Simulation summary

compound, symmetry, functional, "Co rms displacement from equilibrium along a, ⟨u_a²⟩^(1/2), at 298 K [Å]", rms vibrational amplitude of Co in the b direction at 298 K [Å], Co c-axis RMS displacement at 298 K [Å], "O rms displacement from equilibrium along a, ⟨u_a²⟩^(1/2), at 298 K [Å]", rms vibrational amplitude of O in the b direction at 298 K [Å], O c-axis RMS displacement at 298 K [Å]
Ca3ZnCoO6, C2/c, r²SCAN+U, 0.055, 0.057, 0.055, 0.080, 0.081, 0.082